Computed values

| formula | symmetry | method | F_vib including zero-point energy at 50 K [meV/atom] | F_vib including zero-point energy at 100 K [meV/atom] | F_vib including zero-point energy at 200 K [meV/atom] | F_vib including zero-point energy at 298 K [meV/atom] | F_vib including zero-point energy at 600 K [meV/atom] | F_vib including zero-point energy at 1000 K [meV/atom] |
|---|---|---|---|---|---|---|---|---|
| NaHg2O2I | P6222 | r2SCAN | 36 | 29 | 4 | -30 | -177 | -430 |
| In2 S2 Se2 Zn1 | P1, no. 1 | r2SCAN+rVV10 | 31 | 26 | 5 | -27 | -166 | -411 |
| Ag2 F8 Ir1 Pd1 | P-1, no. 2 | r2SCAN | 45 | 40 | 22 | -6 | -131 | -353 |
| HfGeTe4 | Cmc21 | r2SCAN+rVV10 | 21 | 14 | -13 | -51 | -214 | -489 |
| Ir1 Mn2 S4 | P4122, no. 91 | r2SCAN | 42 | 40 | 26 | 3 | -110 | -317 |
| Al2 Ru1 | I4/mmm, no. 139 | r2SCAN | 51 | 50 | 41 | 23 | -72 | -256 |
| Nb2CS MAX phase | P63/mmc | r2SCAN | 55 | 53 | 41 | 21 | -78 | -267 |
| Al1 Pd2 | Pnma, no. 62 | r2SCAN | 33 | 29 | 11 | -18 | -148 | -381 |